DFT results

At the MACE-MPA-0 (machine-learned potential) level, intermetallic AgCuIn4 [P4/mmm] shows a min. optical phonon freq. at Γ (imag. as negative) of 55.13 cm-1.
According to vdW-DF-cx, CsMg4PAs2 [P4/mmm] has a min. optical phonon freq. at Γ (imag. as negative) of 51.79 cm-1.